Simulation summary

Mn4RhS8 in C2/m; DFT-r2SCAN (remark: without LO-TO splitting); highest zone-center phonon 362 cm⁻¹
Sc2Rh5B2Sb in P4/mbm; DFT-r2SCAN; permittivity at 633 nm (ε1) 6.6; permittivity at 633 nm (ε2) 18
Fe10CoPt in P-1; DFT-PBEsol; calculated band gap 0.00 eV
C8H10Br3Cu2NO2 in P-1; r2SCAN+rVV10; electron mass (at 19° from [110]) 6.6 m_e; electron mass (at 23° from [1−1−1]) 14 m_e; electron mass (at 16° from [1−11]) 39 m_e
MgPt6In in P4/mmm; DFT-r2SCAN; reflectance (450 nm) 63 %; reflectance (550 nm) 69 %; reflectance (633 nm) 59 %; reflectance (650 nm) 58 %
ordered Sc0.75In0.25N in Pm-3m, under 2.5 GPa pressure; PBEsol on HSE06 bands with spin–orbit coupling; electron mobility at 300 K (mean over directions) 369.2 cm²/(V s); hole mobility at 300 K (mean over directions) 231.9 cm²/(V s)
silver aluminum telluride (AgAlTe2) in I-42d, Al-on-Te antisite defect; r2SCAN+rVV10 with HSE06 band edges; transition level above valence band (+1/0) 0.55 eV; transition level below conduction band (+1/0) 1.57 eV; transition level above valence band (0/-1) 0.99 eV; transition level below conduction band (0/-1) 1.12 eV; transition level above valence band (-1/-2) 2.10 eV; transition level below conduction band (-1/-2) 0.02 eV
SrPdSn in Pnma; DFT-r2SCAN; bulk modulus 63 GPa
ordered La2FeAl0.5Ga0.5C in I4/mmm; MACE-MPA-0 (machine-learned potential); shear modulus (Hill average) 31.79 GPa; Young's modulus (Hill average) 83.30 GPa; highest zone-centre vibration of the computed cell 744.5 cm⁻¹; Poisson's ratio (Hill average) 0.310
BiIn2SnTe4 in P2/m; r2SCAN+rVV10; mean interband ε2 from 800 to 2500 nm 35
ScGeTaO6 in P4_2nm, neutral vacant Ge site, under germanium-rich conditions; DFT-r2SCAN; formation energy 10.40 eV
YGe(001)/Si3Ge(210) [diamond structure (310)] stack; r2SCAN+rVV10; shortest distance across 2.45 Å; interface dipole -1.33 eV
Rb2TlInSe4 in I-4; r2SCAN+rVV10; mean Bader charge (Rb) 0.82 e; mean Bader charge (Tl) 0.74 e; mean Bader charge (In) 1.12 e; mean Bader charge (Se) -0.87 e
Sr2CaSn5(001) surface in Cmcm, top layer half a layer of Sn, then CaSn3; DFT-r2SCAN; work function 4.12 eV
Ag5BiF8 in I-4m2; DFT-r2SCAN; electron effective mass 1.50 electron masses
Zn2Mn(PO4)2 in P-1; r2SCAN+U; site moments (Mn) 4.16 μB